Sc$_6$CuAs$_2$ in P$\bar{6}$2m
functional: r²SCAN
permittivity at 633 nm (ε1): 0.01
permittivity at 633 nm (ε2): 13

Ag2HgSnSe3S in Cm
functional: r2SCAN+rVV10
energy above hull: 24 meV/atom
cohesive energy: 2.98 eV/atom
density: 6.27 g/cm³
formation energy with spin-orbit coupling: -0.268 eV/atom

Fm$\bar{3}$m Li$_2$Se (111)/I4/mcm KInTe$_2$ (100)
functional: r2SCAN+rVV10
work of separation: 0.227 J/m²
shortest distance across: 2.82 Å
interface dipole: -0.107 eV

Ge$_2$Te(010) in Cmcm
functional: r2SCAN+rVV10
work function: 4.41 eV